r2SCAN meta-GGA gives Ti3VGa2 in #65 a magnetisation of 0.079 T and a spin polarisation at Fermi level of -40 %.
r2SCAN meta-GGA gives YCo2Sb2 in #139 a magnetisation of 0.21 T and a spin polarisation at Fermi level of -2 %.